First-principles data

SrCa3Zn8 [P3m1] by r2SCAN => reflectivity at 450 nm 68 %, reflectivity at 550 nm 68 %, reflectivity at 633 nm 69 %, reflectivity at 650 nm 69 %
Ni2PdSe6 [C2/m] by r2SCAN+rVV10 => reflectivity at 450 nm 64 %, reflectivity at 550 nm 67 %, reflectivity at 633 nm 64 %, reflectivity at 650 nm 64 %